{"compound": "Ag2MnSnS4", "space_group": "Pmn21", "method": "r2SCAN meta-GGA", "unit cell volume (Z = 2) [Å³]": 377.4}